Simulation summary

Calculations on antiperovskite Rb3AuO in Pm-3m with hybrid DFT (HSE06) yield a clamped-ion dielectric permittivity ε(∞) of 3.56, a refractive index of 1.89, a birefringence of 0.000, a reflectivity below the band gap of 0.094 and a clamped-ion polarisability of 17.8 Å³ per formula unit.

Calculations on K3Nd(PO4)2 in P21/m with hybrid DFT (HSE06) yield a clamped-ion dielectric permittivity ε(∞) of 2.64, a refractive index of 1.62, a birefringence of 0.040, a reflectivity below the band gap of 0.057 and a clamped-ion polarisability of 16.9 Å³ per formula unit.